DFT results

We ran r2SCAN meta-GGA on orthorhombic FePt₃ [#65] and found that its unscreened Drude ħω_p is 6.42 eV, its minimum principal-axis bare plasma energy ħω_p,min is 5.82 eV, its −ε1/ε2 at 633 nm is 0.56, its percentage of solar radiation absorbed by an opaque slab is 29 %, its visible light transmittance of a 10 nm film is 17 % and its energy width ΔE of the hyperbolic window is 0.00 eV.